Calculated properties

LDA gives In$_{2}$AgNi$_{2}$Co$_{3}$ in R3m a net spin moment of 0.6 μB per atom. r2SCAN gives CoLa$_{3}$Si$_{3}$ in P$\bar{1}$ a net spin moment of 0.0 μB per atom. r2SCAN predicts that AlCuMn$_{2}$ in P4mm has a net spin moment of 0.1 μB per atom. r2SCAN gives LaPu2O6 in Immm a net spin moment of 0.0 μB per atom. r2SCAN predicts that Sc2NiGe in P21/m has a net spin moment of 0.0 μB per atom. r2SCAN-L gives Fe$_{2}$GaV in P4/mmm (lattice parameters set to VGaRu$_{2}$ values) (remark: doubtful) a net spin moment of 0.6 μB per atom. r2SCAN+rVV10 gives InIrLu$_{2}$ in Fm$\bar{3}$m a net spin moment of 0.0 μB per atom. HSE06 gives Sr3Au2Fe2O5Se2 in I4/mmm a net spin moment of 0.7 μB per atom. r2SCAN predicts that In$_{3}$Ir$_{2}$Li$_{3}$ in R3m has a net spin moment of 0.0 μB per atom. r2SCAN+D4 gives YTe$_{5}$ in Cmcm a net spin moment of 0.0 μB per atom. r2SCAN+rVV10 gives BiGd$_{3}$O$_{4}$Br$_{4}$ in Amm2 a net spin moment of 0.0 μB per atom. r2SCAN gives Sr4NiOsO8 in Cmmm (remark: the magnetic order is undecided) a net spin moment of 0.3 μB per atom. r2SCAN gives MgCaGe in Pnma a net spin moment of 0.0 μB per atom. r2SCAN predicts that Fe$_{3}$Ca$_{2}$Si$_{4}$ in Cmcm (remark: the magnetic order is undecided) has a net spin moment of 0.7 μB per atom. r2SCAN+U gives PuRb$_{2}$HCl$_{6}$ in P$\bar{1}$ a net spin moment of 0.5 μB per atom. r2SCAN predicts that CuAl2-type Sn$_{2}$Fe has a net spin moment of 0.0 μB per atom. r2SCAN+U+rVV10 gives TiPtSF$_{6}$ in Pmmn (remark: the magnetic order is undecided) a net spin moment of 0.1 μB per atom. r2SCAN+rVV10 predicts that GaInRh$_{2}$ in Fm$\bar{3}$m has a net spin moment of 0.0 μB per atom. r2SCAN gives RhCo$_{3}$Fe$_{4}$ in P4/mmm a net spin moment of 2.4 μB per atom. r2SCAN+rVV10 predicts that U$_{3}$PaRb$_{4}$Te$_{8}$ in R$\bar{3}$m has a net spin moment of 0.7 μB per atom. r2SCAN predicts that MoO2 in Pnma has a net spin moment of 0.0 μB per atom. r2SCAN predicts that NiBiTeO$_{6}$ in P$\bar{3}$1c has a net spin moment of 0.0 μB per atom. optB86b-vdW predicts that PdBe$_{2}$Br$_{6}$ in Pmna has a net spin moment of 0.0 μB per atom. HSEsol gives Ni$_{6}$PdIr$_{2}$Pt$_{3}$ in Pmm2 a net spin moment of 0.7 μB per atom.